Calculated properties

formula & space group & functional & remark & resistivity from phonons at 300 K (in the basal plane) [μΩ cm] & resistivity from phonons at 300 K (along c) [μΩ cm] & electron-phonon coupling constant λ & electrons' mean free path at 300 K [nm] \\
\hline
ZrV2Ga4 & I4/mmm, No. 139 & DFT-PBEsol & doubtful & 36.62 & 39.70 & 0.135 & 11.75 \\